Calculated properties

| Formula | Space group | Method | Result |
|---|---|---|---|
| Bi4InBa2 | I4/mmm | r2SCAN+rVV10 | resistivity times mean free path along worst axis 96.9 ×10⁻¹⁶ Ω m² |
| AgScY2O | P4/mmm | DFT (r2SCAN) | resistivity times mean free path along worst axis 20.6 ×10⁻¹⁶ Ω m² |
| SnCr3Cu2S8 | R-3m | DFT (r2SCAN) | resistivity times mean free path along worst axis 139 ×10⁻¹⁶ Ω m² |
| Y3AsSe2 | P-3m1 | DFT (r2SCAN) | resistivity times mean free path along worst axis 14.7 ×10⁻¹⁶ Ω m² |
| In3CuSc4 | P4/mmm | DFT (r2SCAN) | resistivity times mean free path along worst axis 23.8 ×10⁻¹⁶ Ω m² |
| Ta2Ga3Al | C2/m | DFT (r2SCAN) | resistivity times mean free path along worst axis 56.0 ×10⁻¹⁶ Ω m² |
| WNb2Ta | P4/mmm | DFT (r2SCAN) | resistivity times mean free path along worst axis 5.14 ×10⁻¹⁶ Ω m² |
| Al2Pd5Ce | I4/mmm | DFT (r2SCAN) | resistivity times mean free path along worst axis 33.5 ×10⁻¹⁶ Ω m²; spin polarisation of current -26 % |
| AuRh2Ta | P4/mmm | DFT (r2SCAN) | resistivity times mean free path along worst axis 60.8 ×10⁻¹⁶ Ω m² |
| Y2Ga9Sn | P4/mmm | DFT (r2SCAN) | resistivity times mean free path along worst axis 12.1 ×10⁻¹⁶ Ω m² |
| Sc3Cu4Zn2 | C2/m | DFT (r2SCAN) | resistivity times mean free path along worst axis 21.0 ×10⁻¹⁶ Ω m² |
| Al4Pt3RhCa2 | P-4m2 | DFT (r2SCAN) | resistivity times mean free path along worst axis 24.0 ×10⁻¹⁶ Ω m² |
| SrYPdSe3 | Cmcm | DFT (r2SCAN) | resistivity times mean free path along worst axis 72.9 ×10⁻¹⁶ Ω m² |
| NaYCu2Sb2 | P-3m1 | DFT (r2SCAN) | resistivity times mean free path along worst axis 151 ×10⁻¹⁶ Ω m² |
| Zn3Pd2Ni | P-3m1 | DFT (r2SCAN) | resistivity times mean free path along worst axis 9.51 ×10⁻¹⁶ Ω m² |
| ordered V2In0.5Al0.5N | P-6m2 | DFT (r2SCAN) | resistivity times mean free path along worst axis 60.6 ×10⁻¹⁶ Ω m² |
| GaCuAg2Se4 | I-4 | DFT (r2SCAN) | resistivity times mean free path along worst axis 22.1 ×10⁻¹⁶ Ω m² |
| Pd5TeSe8 | Cm | DFT (r2SCAN) | resistivity times mean free path along worst axis 64.6 ×10⁻¹⁶ Ω m² |
| IrLaSiH | P4/nmm | DFT (r2SCAN) | resistivity times mean free path along worst axis 23.6 ×10⁻¹⁶ Ω m² |
| Mg3Y2La | P4/mmm | DFT (r2SCAN) | resistivity times mean free path along worst axis 19.4 ×10⁻¹⁶ Ω m²; spin polarisation of current 1 % |
| BeZr | Cmcm | DFT (r2SCAN) | resistivity times mean free path along worst axis 21.1 ×10⁻¹⁶ Ω m² |
| Al6Ag5 | C2/m | DFT (r2SCAN) | resistivity times mean free path along worst axis 16.2 ×10⁻¹⁶ Ω m² |
| SrPd2Zn3 | P6/mmm | DFT (r2SCAN) | resistivity times mean free path along worst axis 14.5 ×10⁻¹⁶ Ω m² |
| Ca2SnBi5 | Cmmm | r2SCAN+rVV10 | resistivity times mean free path along worst axis 12.7 ×10⁻¹⁶ Ω m² |
| CoLa2 | C2/m | DFT (r2SCAN) | resistivity times mean free path along worst axis 50.7 ×10⁻¹⁶ Ω m² |
| VPd6Pt2 | Fmmm | DFT (r2SCAN) | resistivity times mean free path along worst axis 10.3 ×10⁻¹⁶ Ω m² |
| ScMgZn | P63/mmc | DFT (r2SCAN) | resistivity times mean free path along worst axis 14.9 ×10⁻¹⁶ Ω m² |
| InPd3 | Pmmn | DFT (r2SCAN) | resistivity times mean free path along worst axis 13.5 ×10⁻¹⁶ Ω m² |
| MgHfCoRh | P4mm | DFT (r2SCAN) | resistivity times mean free path along worst axis 65.3 ×10⁻¹⁶ Ω m² |
| ScGa3 | P63/mmc | DFT (r2SCAN) | resistivity times mean free path along worst axis 20.3 ×10⁻¹⁶ Ω m² |
| Zn3Rh2 | P4/m | DFT (r2SCAN) | resistivity times mean free path along worst axis 19.5 ×10⁻¹⁶ Ω m² |
| Fe7Y3Si2 | R-3m | DFT (r2SCAN) | resistivity times mean free path along worst axis 39.3 ×10⁻¹⁶ Ω m² |